Calculated properties

Compound, Symmetry, Theory, Result
Pt4Si3Ge, R3m, PET-OMAD-S (machine-learned potential), "unit cell volume (hexagonal axes, 24 atoms) 361.4 Å³"
Na2AuBi, Cmcm, SevenNet-0 (machine-learned potential), unit cell volume (16 atoms) 441.2 Å³
K2TaSbO6, Fm-3m, DFT-PBEsol, cell volume 502.7 Å³; number of formula units Z 4; volume per atom 12.57 Å³
LaInF4, C2/c, HSE03+SOC, volume of the unit cell 550.2 Å³; number of atoms in the cell 24